First-principles data

At the r2SCAN+U level, Bi2FeF8 (C2/m) (remark: has imaginary modes) shows a frequency of the most unstable phonon mode of -40 cm⁻¹, a maximum phonon wavenumber of 576 cm⁻¹ and a highest LO phonon frequency at Γ of 576 cm⁻¹.
At the r2SCAN+U level, BaSmFe2O5 (P4/mmm) (remark: has imaginary modes) shows a frequency of the most unstable phonon mode of -424 cm⁻¹, a maximum phonon wavenumber of 670 cm⁻¹ and a highest LO phonon frequency at Γ of 620 cm⁻¹.
According to r2SCAN+U, BiMn(AsO4)2 (I-4m2) (remark: has imaginary modes) has a frequency of the most unstable phonon mode of -86 cm⁻¹.
According to r2SCAN, CaPdF5 (C2/c) (remark: has imaginary modes) has a frequency of the most unstable phonon mode of -24 cm⁻¹, a maximum phonon wavenumber of 670 cm⁻¹ and a highest LO phonon frequency at Γ of 670 cm⁻¹.
According to r2SCAN+U, Ba2Nd2Fe4O11 (Cmmm) (remark: has imaginary modes) has a frequency of the most unstable phonon mode of -62 cm⁻¹, a maximum phonon wavenumber of 753 cm⁻¹ and a highest LO phonon frequency at Γ of 729 cm⁻¹.
At the r2SCAN+rVV10 level, Sr2ZrSe4 (Pbam) (remark: has imaginary modes) shows a frequency of the most unstable phonon mode of -26 cm⁻¹, a maximum phonon wavenumber of 264 cm⁻¹ and a highest LO phonon frequency at Γ of 264 cm⁻¹.
According to r2SCAN, BaNb2F11 (Ibam) (remark: has imaginary modes) has a frequency of the most unstable phonon mode of -58 cm⁻¹.
According to r2SCAN+rVV10, AgSbO(SeO3)2 (Cmcm) (remark: has imaginary modes) has a frequency of the most unstable phonon mode of -66 cm⁻¹, a maximum phonon wavenumber of 879 cm⁻¹ and a highest LO phonon frequency at Γ of 879 cm⁻¹.
At the r2SCAN level, SnNb(PO4)3 (R3c) (remark: has imaginary modes) shows a frequency of the most unstable phonon mode of -47 cm⁻¹ and a maximum phonon wavenumber of 1288 cm⁻¹.
At the r2SCAN+rVV10 level, SrYAuSe3 (Cmcm) (remark: has imaginary modes) shows a frequency of the most unstable phonon mode of -20 cm⁻¹, a maximum phonon wavenumber of 217 cm⁻¹ and a highest LO phonon frequency at Γ of 217 cm⁻¹.
According to r2SCAN+U, Sr3Mn2HfO9 (P-3m1) (remark: has imaginary modes) has a frequency of the most unstable phonon mode of -54 cm⁻¹ and a maximum phonon wavenumber of 850 cm⁻¹.
At the r2SCAN level, CaZrGeO5 (C2/c) (remark: has imaginary modes) shows a frequency of the most unstable phonon mode of -55 cm⁻¹ and a maximum phonon wavenumber of 865 cm⁻¹.